Calculated properties

r²SCAN gives Ba3Si2 (space group Cmmm) a formation energy of -0.37 eV/atom. HSE06 gives S on N's site in amorphous Si2N2O (mean over sites) (remark: this method failed its lab check in oxides; a learned potential made the glass; the carrier often lies away from the defect; often metastable) a transition level above valence band (+2/+1) of -0.05 eV and a transition level below conduction band (+2/+1) of 4.74 eV. DD-RSH-CAM gives an oxygen vacancy (V(O)) in strontium selenate (space group P2₁/c) (site 4e at 0.41 0.22 0.12) (remark: further charges may be stable) a transition level above valence band (+2/0) of 3.28 eV and a transition level below conduction band (+2/0) of 5.36 eV. r²SCAN predicts that a neutral silicon vacancy (V(Si)) in Si₇N₈ (space group Imm2) (Si-rich) has a formation energy of 2.66 eV. r²SCAN gives alpha-zirconium oxide phosphate a density of 3.72 g/cm³, an energy above competing phases of -25 meV/atom and a cohesive energy of 6.45 eV/atom. r²SCAN with HSE06 band edges predicts that hydrogen in an interstitial position (Hᵢ) in iridium diphosphide (space group P2₁/c) (in the growth that favours it most) (remark: further charges may be stable) has a formation energy with Fermi level at valence band top (charge +1) of 1.21 eV, a formation energy with Fermi level at valence band top (charge 0) of 2.29 eV and a formation energy with Fermi level at valence band top (charge -1) of 3.34 eV. r²SCAN predicts that Rb₃GdHf₂O₄N₂ (space group C2/m) has a bulk modulus of 97 GPa. r²SCAN predicts that Tl₂Pt(CN)₄ (space group P2₁/c) has a mean electron effective mass of 0.76 m_e.